Calculated properties

1. BiC$_{2}$Hf$_{4}$ (space group R$\bar{3}$m, #166): r²SCAN DOS at E$_{F}$ with SOC 0.50 per eV per atom
2. CrRu2Ir (space group Pnma): r²SCAN DOS at E$_{F}$ with SOC 0.75 per eV per atom, cohesive energy including spin-orbit coupling 5.55 eV/atom
3. Mg$_{3}$PtSi$_{2}$Y$_{3}$ (space group P$\bar{6}$2m, #189): r²SCAN DOS at E$_{F}$ with SOC 0.31 per eV per atom, cohesive energy including spin-orbit coupling 4.37 eV/atom
4. AgHf$_{2}$Sc$_{2}$ (space group I4/mmm, #139): r²SCAN DOS at E$_{F}$ with SOC 1.01 per eV per atom
5. Au$_{6}$GaSr$_{2}$ (space group Fm$\bar{3}$m, #225): r²SCAN DOS at E$_{F}$ with SOC 0.29 per eV per atom
6. Ca6Ir2Au (space group Immm): r²SCAN DOS at E$_{F}$ with SOC 0.43 per eV per atom
7. ClI$_{5}$Tl$_{5}$ (space group C2/m, #12): r2SCAN+rVV10 DOS at E$_{F}$ with SOC 0.36 per eV per atom
8. P$_{4}$Pa$_{3}$ (space group I$\bar{4}$3d, #220): r²SCAN DOS at E$_{F}$ with SOC 1.42 per eV per atom
9. V2RhPtH (space group P4/mmm): r²SCAN DOS at E$_{F}$ with SOC 0.49 per eV per atom, cohesive energy including spin-orbit coupling 4.87 eV/atom
10. Ti4TaMn (space group C2/m): r²SCAN DOS at E$_{F}$ with SOC 0.72 per eV per atom, cohesive energy including spin-orbit coupling 4.90 eV/atom
11. Rh3IrZn2 (space group P4/mmm): r²SCAN DOS at E$_{F}$ with SOC 0.85 per eV per atom, cohesive energy including spin-orbit coupling 4.43 eV/atom
12. Cs$_{3}$Pu$_{3}$S$_{8}$Sn (space group R$\bar{3}$m, #166): r2SCAN+rVV10 DOS at E$_{F}$ with SOC 0.57 per eV per atom
13. AuMnPdZn (space group I$\bar{4}$m2, #119): r²SCAN DOS at E$_{F}$ with SOC 0.30 per eV per atom
14. Zr2Ni2Sn (space group P4/mbm): r²SCAN DOS at E$_{F}$ with SOC 0.46 per eV per atom
15. AsBa$_{2}$GePt$_{6}$ (space group R$\bar{3}$m, #166): r²SCAN DOS at E$_{F}$ with SOC 0.42 per eV per atom
16. Rh$_{3}$S$_{2}$Tl$_{2}$ (space group R$\bar{3}$m, #166): r²SCAN DOS at E$_{F}$ with SOC 0.62 per eV per atom
17. CaLaMg2Au4 (space group P4/mmm): r²SCAN DOS at E$_{F}$ with SOC 0.50 per eV per atom
18. Ca$_{2}$HgSn (space group Fm$\bar{3}$m, #225): r²SCAN DOS at E$_{F}$ with SOC 0.03 per eV per atom
19. Au$_{4}$CuMgZn$_{2}$ (space group R$\bar{3}$m, #166): r²SCAN DOS at E$_{F}$ with SOC 0.26 per eV per atom
20. Hf2AlSn (space group P21/m): r²SCAN DOS at E$_{F}$ with SOC 0.45 per eV per atom
21. Ga$_{2}$Ir$_{2}$La (space group I4/mmm, #139): r²SCAN DOS at E$_{F}$ with SOC 0.41 per eV per atom
22. Cu$_{3}$La$_{4}$Pt (space group Pmm2, #25): r²SCAN DOS at E$_{F}$ with SOC 0.84 per eV per atom, cohesive energy including spin-orbit coupling 4.46 eV/atom
23. CaScAgAu (space group P4mm): r²SCAN DOS at E$_{F}$ with SOC 0.63 per eV per atom
24. Ag$_{8}$LaTe$_{6}$ (space group R$\bar{3}$, #148): r2SCAN+rVV10 DOS at E$_{F}$ with SOC 0.30 per eV per atom
25. Pt$_{5}$RhZr$_{2}$ (space group Pbam, #55): r²SCAN DOS at E$_{F}$ with SOC 0.45 per eV per atom, cohesive energy including spin-orbit coupling 6.33 eV/atom
26. BiTe$_{4}$Y$_{5}$ (space group Immm, #71): r2SCAN+rVV10 DOS at E$_{F}$ with SOC 0.52 per eV per atom
27. RhSi$_{3}$U$_{2}$ (space group P6/mmm, #191): r²SCAN DOS at E$_{F}$ with SOC 0.86 per eV per atom
28. AlFeHf$_{2}$ (space group P4/mmm, #123): r²SCAN DOS at E$_{F}$ with SOC 0.49 per eV per atom, cohesive energy including spin-orbit coupling 5.33 eV/atom
29. NbSbZr (space group I4/mmm, #139): r²SCAN DOS at E$_{F}$ with SOC 0.57 per eV per atom
30. Fe$_{2}$Pd$_{3}$Pt$_{2}$ (space group Cmmm, #65): r²SCAN DOS at E$_{F}$ with SOC 0.66 per eV per atom
31. S$_{3}$Ta (space group C2/m, #12): r2SCAN+rVV10 DOS at E$_{F}$ with SOC 0.10 per eV per atom, cohesive energy including spin-orbit coupling 5.22 eV/atom
32. Nb6WMo5 (space group Immm): r²SCAN DOS at E$_{F}$ with SOC 0.55 per eV per atom